First-principles data

Calculations on a Nᵢ-S_O pair in monoclinic HfO₂ with r2SCAN (remark: S_O–N_i(-1) can rearrange into a lower defect; S_O–N_i(-3) may not be converged; S_O–N_i can rearrange into a lower defect; a level of S_O–N_i may be missing) yield an ε(−1/−3) − E_v of 2.74 eV.